First-principles data

Calculations on a Sr_{i} center in monoclinic SrNb2O6 with r2SCAN with HSE06 band edges (remark: further charges may be stable) yield an E(+2/+1) - E_VBM of 4.05 eV.